Calculated properties

r2SCAN predicts that intermetallic Co4Rh5Zn [#123] has a conventional cell volume (10 atoms) of 128.9 Å³.
PBEsol predicts that the indium gallium arsenide InGaAs2 [#156] has a unit cell volume of 101.6 Å³ and a number of formula units Z of 1.
PET-MAD-S 1.6 (machine-learned potential) gives Ca4F6BrCl [#6] a unit-cell volume of 208.5 Å³ and a number of formula units Z of 1.
r2SCAN gives intermetallic ReFeAl2 [#129] a conventional cell volume of 104.7 Å³ and a number of formula units Z of 2.
r2SCAN+rVV10 gives the lithium magnesium oxide Li2MgO2 [#194] a unit cell volume of 93.10 Å³ and a number of formula units Z of 2.
r2SCAN predicts that intermetallic Zr6Rh5Ir [#71] has a volume of the unit cell of 425.5 Å³ and a number of formula units Z of 2.
PET-OMAD-S (machine-learned potential) gives CsCl-type CsBr a cell volume V of 76.12 Å³ and a number of formula units Z of 1.
PBEsol predicts that the nickel copper tin antimonide Ni5Cu4Sn2Sb [#156] has a unit-cell volume (Z = 1) of 157.8 Å³ and a volume per atom of 13.15 Å³.